{"compound": "Y2ScAu", "space_group": "Imm2", "method": "DFT-r2SCAN", "Y 4d orbital occupancy per atom": 2.2, "occupied Y 4d band center relative to the Fermi level [eV]": -1.37, "Sc 3d orbital occupancy per atom": 1.8, "occupied Sc 3d band center relative to the Fermi level [eV]": -1.08, "Au 5d orbital occupancy per atom": 9.5, "occupied Au 5d band center relative to the Fermi level [eV]": -5.13}
{"compound": "TaFeAs", "space_group": "F-43m", "system": "57Fe Mössbauer spectrum", "method": "DFT-r2SCAN", "Fe isomer shift δ (vs. α-Fe) [mm/s]": -0.01, "quadrupolar splitting for Fe [mm/s]": 0.00}
{"compound": "Ti2O3", "space_group": "Immm", "method": "r2SCAN+U", "enthalpy of formation [eV per atom]": -3.15, "measured": "Ti2O3 (R-3c): formation enthalpy = -367 kcal/mol (298 K)"}
{"compound": "Cu2InAlTe4", "space_group": "I-4", "method": "DFT-PBEsol", "Debye temperature from elastic constants [K]": 219.1}
{"compound": "Ba2Pt6InAs", "space_group": "R-3m", "method": "DFT-r2SCAN", "mean interband ε″ (800–2500 nm)": 26}
{"compound": "KSrMnBr5", "space_group": "C2/c", "method": "r2SCAN+U+rVV10", "E above hull [meV per atom]": 80, "crystal density [g/cm^3]": 3.34}
{"compound": "Y2PdSb2", "space_group": "P63mc", "method": "r2SCAN+rVV10", "spectral reflectance R(λ) at 450 nm [%]": 42, "spectral reflectance R(λ) at 550 nm [%]": 44, "spectral reflectance R(λ) at 633 nm [%]": 49, "spectral reflectance R(λ) at 650 nm [%]": 49}
{"compound": "Sr2Ca3V3O13", "space_group": "P1", "method": "DFT-HSE06", "calculated band gap [eV]": 3.90}
{"compound": "Pt (100) grown on BaZrO3 (100), fit 2", "method": "r2SCAN+rVV10", "d_min (film–substrate) [Å]": 2.08, "interface dipole (ID) [eV]": 1.95}
{"compound": "Sc6Ag5Al", "space_group": "Cmmm", "method": "DFT-r2SCAN", "cell volume per atom [Å³ per atom]": 19.9}
{"compound": "ScPtCuSn", "space_group": "F-43m", "method": "DFT-r2SCAN", "calculated band gap [eV]": 0.00}
{"compound": "PtIn2 on O-terminated diamond(001)", "method": "DFT-r2SCAN", "interfacial energy [J m⁻²]": -1.23}